Calculated properties

| formula | space group | theory | RPBE molecular adsorption energy of N2 [eV] |
|---|---|---|---|
| rhombohedral ordered Zr0.75Ti0.25N(01-18) slab | R-3m | RPBE | -0.32 |
| orthorhombic dicobalt phosphide(210) slab | - | RPBE | -0.24 |